DFT results

Within HSE06, NaBeAs (P6₃/mmc, hexagonal) is found to have a theoretical energy band gap of 1.99 eV.
In₃GaTeSe₃ (R3m, rhombohedral) (-2.4% [112̄0] uniaxial strain, lateral dimensions fixed) was studied in PET-OMat-S+D3(BJ) (machine-learned potential), where its E(ε) − E(0) equals 3.430 meV/atom and its longitudinal stress in uniaxial tension (+) or compression (−) equals -1.603 GPa.